Computed values

When CaRu4P3 (space group P4/mmm) is calculated with DFT (r2SCAN), the real dielectric function ε_1(633 nm) is 0.72 and the Im(ε) at 633 nm is 10.
We ran r²SCAN+rVV10 on Ca2IrAl (space group R3m) and found that its real dielectric function ε_1(633 nm) is 0.70 and its Im(ε) at 633 nm is 9.7.
When ScZrPSe (space group R3m) is calculated with DFT (r2SCAN), the real dielectric function ε_1(633 nm) is 1.5 and the Im(ε) at 633 nm is 9.0.
When Ca2MgAu2 (space group C2/m) is calculated with DFT (r2SCAN), the real dielectric function ε_1(633 nm) is -13 and the Im(ε) at 633 nm is 9.6.
When Mn3ZnC2 (space group P63/mmc) is calculated with DFT (r2SCAN), the real dielectric function ε_1(633 nm) is -2.1 and the Im(ε) at 633 nm is 23.
When Sc5Ru6Si (space group Immm) is calculated with DFT (r2SCAN), the real dielectric function ε_1(633 nm) is 3.6 and the Im(ε) at 633 nm is 9.3.
When Mg6GaBi (space group Amm2) is calculated with DFT (r2SCAN), the real dielectric function ε_1(633 nm) is -24 and the Im(ε) at 633 nm is 27.
When Sc5CS4 (space group I4/m) is calculated with DFT (r2SCAN), the real dielectric function ε_1(633 nm) is 0.85 and the Im(ε) at 633 nm is 2.7.
When IrCu5Al6 (space group Immm) is calculated with DFT (r2SCAN), the real dielectric function ε_1(633 nm) is -6.9 and the Im(ε) at 633 nm is 29.
When Ni2RuRh2 (space group P-3m1) is calculated with DFT (r2SCAN), the real dielectric function ε_1(633 nm) is -31 and the Im(ε) at 633 nm is 32.
When Zn5Ga2Al4 (space group C2/m) is calculated with DFT (r2SCAN), the real dielectric function ε_1(633 nm) is -38 and the Im(ε) at 633 nm is 33.
When Pa2RhC2 (space group I4/mmm) is calculated with DFT (r2SCAN), the real dielectric function ε_1(633 nm) is 13 and the Im(ε) at 633 nm is 19.
We ran DFT (r2SCAN) on Sr2CaPd2 (space group P4/mbm) and found that its real dielectric function ε_1(633 nm) is -3.3 and its Im(ε) at 633 nm is 13.
We ran DFT (r2SCAN) on Sr2NiPt (space group Amm2) and found that its real dielectric function ε_1(633 nm) is 2.0 and its Im(ε) at 633 nm is 12.
We ran DFT (r2SCAN) on VFe2Co (space group F-43m) and found that its real dielectric function ε_1(633 nm) is 9.7 and its Im(ε) at 633 nm is 30.
We ran DFT (r2SCAN) on MgRhIn4 (space group I4/mcm) and found that its real dielectric function ε_1(633 nm) is -2.0 and its Im(ε) at 633 nm is 21.
We ran DFT (r2SCAN) on Li3Pd (space group Fm-3m) and found that its real dielectric function ε_1(633 nm) is -11 and its Im(ε) at 633 nm is 8.8.
When La3As2Te (space group P-3m1) is calculated with r²SCAN+rVV10, the real dielectric function ε_1(633 nm) is 10 and the Im(ε) at 633 nm is 3.2.
When GeTeSe (space group Immm) is calculated with r²SCAN+rVV10, the real dielectric function ε_1(633 nm) is 12 and the Im(ε) at 633 nm is 4.4.
When AgSn2 (space group I4/mcm) is calculated with DFT (r2SCAN), the real dielectric function ε_1(633 nm) is -27 and the Im(ε) at 633 nm is 27.
We ran DFT (r2SCAN) on NbIr (space group Pmma) and found that its real dielectric function ε_1(633 nm) is 4.9 and its Im(ε) at 633 nm is 25.
When Ca2Pd6B (space group Fm-3m) is calculated with DFT (r2SCAN), the real dielectric function ε_1(633 nm) is -3.0 and the Im(ε) at 633 nm is 19.
We ran DFT (r2SCAN) on GaAl2 (space group Fddd) and found that its real dielectric function ε_1(633 nm) is -62 and its Im(ε) at 633 nm is 25.
We ran DFT (r2SCAN) on Y2Au3Al4Sn (space group P-4m2) and found that its real dielectric function ε_1(633 nm) is 2.1 and its Im(ε) at 633 nm is 21.